We ran SevenNet-0+D3(BJ) (machine-learned potential) on the (001) surface of Na2TiO3 (C2/c) (7.5 Å film) and found that its surface energy is 1.16 J/m².
We ran r2SCAN on the (100) face of cubic ordered GaAs0.75P0.25 (P-43m) (terminated by a half layer of As over 2 Ga) and found that its surface energy is 1.09 J/m².
When the (010) face of orthorhombic Zn6Cu5Pd (Cmmm) (17.2 Å thin film) is calculated with r²SCAN+D3(BJ), the surface energy is 1.94 J/m².
When the (001) face of monoclinic Ba2SiTe4 (P21/m) (terminated by Ba over Te) is calculated with r²SCAN+rVV10, the surface energy is 0.40 J/m².